{"formula": "tetragonal Ti5CoZn4", "sg": "P4/mmm, no. 123", "xc": "r2SCAN meta-GGA", "interband ε2 (3 eV)": 15, "interband ε2 (5 eV)": 6.4}
{"formula": "orthorhombic La4Ni3Ru", "sg": "Pmm2, no. 25", "xc": "r2SCAN meta-GGA", "interband ε2 (0.5 eV)": 67, "interband ε2 (0.75 eV)": 45, "interband ε2 (1 eV)": 40, "interband ε2 (1.25 eV)": 34, "interband ε2 (1.5 eV)": 32, "interband ε2 (2 eV)": 27}
{"formula": "hexagonal PaNiAs", "sg": "P-6m2, no. 187", "xc": "r2SCAN meta-GGA", "interband ε2 (3 eV)": 12, "interband ε2 (5 eV)": 11}
{"formula": "hexagonal Co3Ir", "sg": "P-6m2, no. 187", "xc": "r2SCAN meta-GGA", "interband ε2 (0.5 eV)": 47, "interband ε2 (0.75 eV)": 44, "interband ε2 (1 eV)": 29, "interband ε2 (1.25 eV)": 38, "interband ε2 (1.5 eV)": 50, "interband ε2 (2 eV)": 39}
{"formula": "HfRuGa", "sg": "P-62m", "xc": "r2SCAN meta-GGA", "interband ε2 (0.5 eV)": 67, "interband ε2 (0.75 eV)": 31, "interband ε2 (1 eV)": 31, "interband ε2 (1.25 eV)": 27, "interband ε2 (1.5 eV)": 22, "interband ε2 (2 eV)": 12}
{"formula": "Pd2CuZn5", "sg": "I4/mmm", "xc": "r2SCAN meta-GGA", "interband ε2 (3 eV)": 5.9, "interband ε2 (5 eV)": 6.3}
{"formula": "monoclinic LaMg3Zn", "sg": "P21/m, no. 11", "xc": "r2SCAN meta-GGA", "interband ε2 (3 eV)": 9.4, "interband ε2 (5 eV)": 2.9}
{"formula": "hexagonal NbNiAu", "sg": "P-6m2, no. 187", "xc": "r2SCAN meta-GGA", "interband ε2 (3 eV)": 20, "interband ε2 (5 eV)": 5.6}
{"formula": "monoclinic CuInGa3", "sg": "P21/m, no. 11", "xc": "r2SCAN meta-GGA", "interband ε2 (0.5 eV)": 149, "interband ε2 (0.75 eV)": 147, "interband ε2 (1 eV)": 108, "interband ε2 (1.25 eV)": 72, "interband ε2 (1.5 eV)": 50, "interband ε2 (2 eV)": 28}
{"formula": "tetragonal MgTa2Co2", "sg": "P4/mbm, no. 127", "xc": "r2SCAN meta-GGA", "interband ε2 (0.5 eV)": 61, "interband ε2 (0.75 eV)": 40, "interband ε2 (1 eV)": 30, "interband ε2 (1.25 eV)": 26, "interband ε2 (1.5 eV)": 29, "interband ε2 (2 eV)": 24}
{"formula": "monoclinic YMgRu", "sg": "P21/c, no. 14", "xc": "r2SCAN meta-GGA", "interband ε2 (0.5 eV)": 63, "interband ε2 (0.75 eV)": 38, "interband ε2 (1 eV)": 35, "interband ε2 (1.25 eV)": 29, "interband ε2 (1.5 eV)": 28, "interband ε2 (2 eV)": 23}
{"formula": "tetragonal Ti3NiGa2", "sg": "P4/mmm, no. 123", "xc": "r2SCAN meta-GGA", "interband ε2 (0.5 eV)": 63, "interband ε2 (0.75 eV)": 37, "interband ε2 (1 eV)": 31, "interband ε2 (1.25 eV)": 24, "interband ε2 (1.5 eV)": 23, "interband ε2 (2 eV)": 18}
{"formula": "Mg3NiRu2Sn3", "sg": "P-62m", "xc": "r2SCAN meta-GGA", "interband ε2 (3 eV)": 13, "interband ε2 (5 eV)": 13}
{"formula": "monoclinic Ag2BiSbTe4", "sg": "P2/m, no. 10", "xc": "r2SCAN+rVV10", "interband ε2 (3 eV)": 15, "interband ε2 (5 eV)": 1.8}
{"formula": "cubic ScNi7", "sg": "Fm-3m, no. 225", "xc": "r2SCAN meta-GGA", "interband ε2 (3 eV)": 14, "interband ε2 (5 eV)": 10}
{"formula": "Zr2MoRh", "sg": "Fm-3m", "xc": "r2SCAN meta-GGA", "interband ε2 (3 eV)": 27, "interband ε2 (5 eV)": 12}
{"formula": "tetragonal TiRh5In4", "sg": "P4/mmm, no. 123", "xc": "r2SCAN meta-GGA", "interband ε2 (3 eV)": 14, "interband ε2 (5 eV)": 11}
{"formula": "tetragonal Nb2Ru5ZnB2", "sg": "P4/mbm, no. 127", "xc": "r2SCAN meta-GGA", "interband ε2 (3 eV)": 24, "interband ε2 (5 eV)": 12}
{"formula": "tetragonal Mg2FeRh4Sn", "sg": "P4/mmm, no. 123", "xc": "r2SCAN meta-GGA", "interband ε2 (3 eV)": 14, "interband ε2 (5 eV)": 6.1}
{"formula": "tetragonal YRhIn5", "sg": "P4/mmm, no. 123", "xc": "r2SCAN meta-GGA", "interband ε2 (0.5 eV)": 34, "interband ε2 (0.75 eV)": 32, "interband ε2 (1 eV)": 30, "interband ε2 (1.25 eV)": 25, "interband ε2 (1.5 eV)": 26, "interband ε2 (2 eV)": 26}
{"formula": "tetragonal Fe4Co2GeSi", "sg": "P-4m2, no. 115", "xc": "r2SCAN meta-GGA", "interband ε2 (3 eV)": 14, "interband ε2 (5 eV)": 6.5}
{"formula": "trigonal CuNb2S4", "sg": "P3m1, no. 156", "xc": "r2SCAN+rVV10", "interband ε2 (3 eV)": 13, "interband ε2 (5 eV)": 9.8}
{"formula": "monoclinic Mg3ZnGa", "sg": "C2/m, no. 12", "xc": "r2SCAN meta-GGA", "interband ε2 (0.5 eV)": 99, "interband ε2 (0.75 eV)": 52, "interband ε2 (1 eV)": 35, "interband ε2 (1.25 eV)": 27, "interband ε2 (1.5 eV)": 32, "interband ε2 (2 eV)": 35}
{"formula": "orthorhombic VW", "sg": "Imma, no. 74", "xc": "r2SCAN meta-GGA", "interband ε2 (3 eV)": 21, "interband ε2 (5 eV)": 20}
{"formula": "monoclinic La4RhPS2", "sg": "P2/m, no. 10", "xc": "r2SCAN+rVV10", "interband ε2 (3 eV)": 9.4, "interband ε2 (5 eV)": 7.8}
{"formula": "Ni2HfGe", "sg": "Cmcm", "xc": "r2SCAN meta-GGA", "interband ε2 (0.5 eV)": 32, "interband ε2 (0.75 eV)": 19, "interband ε2 (1 eV)": 20, "interband ε2 (1.25 eV)": 26, "interband ε2 (1.5 eV)": 30, "interband ε2 (2 eV)": 22}
{"formula": "rhombohedral CaZn17Al", "sg": "R3m, no. 160", "xc": "r2SCAN meta-GGA", "interband ε2 (0.5 eV)": 226, "interband ε2 (0.75 eV)": 103, "interband ε2 (1 eV)": 60, "interband ε2 (1.25 eV)": 45, "interband ε2 (1.5 eV)": 37, "interband ε2 (2 eV)": 32}
{"formula": "Nb5B2Sb", "sg": "I4/mcm", "xc": "r2SCAN meta-GGA", "interband ε2 (0.5 eV)": 66, "interband ε2 (0.75 eV)": 51, "interband ε2 (1 eV)": 35, "interband ε2 (1.25 eV)": 31, "interband ε2 (1.5 eV)": 30, "interband ε2 (2 eV)": 22}
{"formula": "Chevrel phase HoMo6S8", "xc": "r2SCAN meta-GGA", "interband ε2 (0.5 eV)": 7.7, "interband ε2 (0.75 eV)": 3.1, "interband ε2 (1 eV)": 2.1, "interband ε2 (1.25 eV)": 1.7, "interband ε2 (1.5 eV)": 4.5, "interband ε2 (2 eV)": 15}
{"formula": "orthorhombic Sc6CuGa5", "sg": "Cmmm, no. 65", "xc": "r2SCAN meta-GGA", "interband ε2 (3 eV)": 15, "interband ε2 (5 eV)": 9.0}
{"formula": "PrPtSn", "sg": "Pnma", "xc": "r2SCAN meta-GGA", "interband ε2 (3 eV)": 10, "interband ε2 (5 eV)": 9.3}
{"formula": "rhombohedral FeIr2Al4", "sg": "R-3m, no. 166", "xc": "r2SCAN meta-GGA", "interband ε2 (0.5 eV)": 43, "interband ε2 (0.75 eV)": 41, "interband ε2 (1 eV)": 30, "interband ε2 (1.25 eV)": 32, "interband ε2 (1.5 eV)": 29, "interband ε2 (2 eV)": 16}